Simulation summary

Formula & Symmetry & experiment & Functional & Result \\
\hline
GdP₅ & P2₁/m, #11 & - & HSE06 & calculated least direct gap 0.81 eV \\
Mn₄Sr₃BaO₁₂ & P6̄m2, #187 & - & r²SCAN+U & calculated least direct gap 2.31 eV; calculated band gap with spin-orbit coupling 2.31 eV \\
majindeite (Mo₃Mg₂O₈) & - & - & HSE06 & calculated least direct gap 2.98 eV \\
C₁₁H₁₁F₃N₂O₃S & P1̄, #2 & - & HSE06 & calculated least direct gap 4.80 eV; calculated band gap with spin-orbit coupling 4.78 eV \\
Sr3MnO4 & Pmn21 & - & HSE06 & calculated least direct gap 2.58 eV \\
AuSr₂O₂F & R3̄m, #166 & - & r²SCAN & calculated least direct gap 2.97 eV; calculated band gap with spin-orbit coupling 2.80 eV \\
Ba₄Sb₂O & I4mm, #107 & - & HSE06 & calculated least direct gap 1.17 eV; calculated band gap with spin-orbit coupling 0.96 eV; calculated least direct gap with spin-orbit coupling 0.96 eV \\
WTe₂ & P6̄m2, #187 & WTe2 (1T', 6-layer polytype): band gap = 0.06 eV (quantum spin Hall monolayer on bilayer graphene/6H-SiC, ARPES) & r²SCAN+rVV10 & calculated least direct gap 1.09 eV; calculated band gap with spin-orbit coupling 0.77 eV \\